First-principles data

* Mn2WGa in Fm-3m: r2SCAN energy above hull (E_hull) 154 meV per atom, atomisation energy per atom 4.31 eV/atom, density of states at the Fermi level 0.40 per eV per atom, bare Sommerfeld coefficient 3.76 mJ/(mol K²), mass density 10.65 g/cm³, formation energy with SOC 0.020 eV/atom
* CuMnTeO6 in P42nm, no. 102: r2SCAN energy above hull (E_hull) 4 meV per atom, atomisation energy per atom 4.22 eV/atom, density of states at the Fermi level 0.16 per eV per atom, bare Sommerfeld coefficient 3.42 mJ/(mol K²), mass density 6.11 g/cm³, formation energy with SOC -1.271 eV/atom
* Fe-Co-Ir compound Fe4CoIr7 in P-3m1, no. 164: r2SCAN energy above hull (E_hull) 92 meV per atom, atomisation energy per atom 6.16 eV/atom, density of states at the Fermi level 0.92 per eV per atom, bare Sommerfeld coefficient 26.0 mJ/(mol K²), mass density 16.83 g/cm³, formation energy with SOC -0.061 eV/atom
* CaRhGa2 in Pnma: r2SCAN energy above hull (E_hull) 0.0 meV per atom, atomisation energy per atom 4.02 eV/atom, density of states at the Fermi level 0.31 per eV per atom, bare Sommerfeld coefficient 2.92 mJ/(mol K²), mass density 6.26 g/cm³
* BaAlGe (barium aluminum germanide) in P-6m2, no. 187: r2SCAN energy above hull (E_hull) 0.0 meV per atom, atomisation energy per atom 3.74 eV/atom, density of states at the Fermi level 0.46 per eV per atom, bare Sommerfeld coefficient 3.27 mJ/(mol K²), mass density 4.61 g/cm³
* Ba-Al compound BaAl3 in Pmma, no. 51: r2SCAN energy above hull (E_hull) 50 meV per atom, atomisation energy per atom 3.44 eV/atom, density of states at the Fermi level 0.29 per eV per atom, bare Sommerfeld coefficient 2.80 mJ/(mol K²), mass density 3.54 g/cm³
* Y-Co-Pt compound Y12Co6Pt in Im-3, no. 204: r2SCAN energy above hull (E_hull) 81 meV per atom, atomisation energy per atom 4.55 eV/atom, density of states at the Fermi level 0.83 per eV per atom, bare Sommerfeld coefficient 37.2 mJ/(mol K²), mass density 6.07 g/cm³, formation energy with SOC -0.151 eV/atom
* Ni4AlGe (nickel aluminum germanide) in Pmc21, no. 26: r2SCAN energy above hull (E_hull) 0.0 meV per atom, atomisation energy per atom 4.74 eV/atom, density of states at the Fermi level 0.35 per eV per atom, bare Sommerfeld coefficient 4.92 mJ/(mol K²), mass density 8.17 g/cm³
* TaNbW2S8 (tantalum niobium tungsten sulfide) in Pmm2, no. 25: r2SCAN+rVV10 energy above hull (E_hull) 15 meV per atom, atomisation energy per atom 5.76 eV/atom, density of states at the Fermi level 0.37 per eV per atom, bare Sommerfeld coefficient 10.4 mJ/(mol K²), mass density 6.59 g/cm³, formation energy with SOC -1.042 eV/atom
* Ti-Mn-Au compound TiMnAu4 in P4/mmm, no. 123: r2SCAN energy above hull (E_hull) 16 meV per atom, atomisation energy per atom 3.98 eV/atom, density of states at the Fermi level 0.43 per eV per atom, bare Sommerfeld coefficient 6.06 mJ/(mol K²), mass density 14.59 g/cm³, formation energy with SOC -0.401 eV/atom
* AuNb4P2S20 in C2/c: r2SCAN+rVV10 energy above hull (E_hull) 0.0 meV per atom, atomisation energy per atom 4.36 eV/atom, density of states at the Fermi level 0.12 per eV per atom, bare Sommerfeld coefficient 7.8 mJ/(mol K²), mass density 3.50 g/cm³, formation energy with SOC -0.669 eV/atom
* Nb3Mo3SnSi (niobium molybdenum tin silicide) in R3, no. 146: r2SCAN energy above hull (E_hull) 41 meV per atom, atomisation energy per atom 5.79 eV/atom, density of states at the Fermi level 0.38 per eV per atom, bare Sommerfeld coefficient 7.20 mJ/(mol K²), mass density 8.97 g/cm³, formation energy with SOC -0.272 eV/atom